1. MoBr3 (Pmmn): r2SCAN+D3 spin magnetic moment μS on the molybdenum atom 1.88 μ_B
2. Mo5Ge3 (P6_3/mcm): vdW-DF2 spin magnetic moment μS on the molybdenum atom 0.00 μ_B
3. MoOCl2 (C2/m): HSE06+D3 spin magnetic moment μS on the molybdenum atom 0.69 μ_B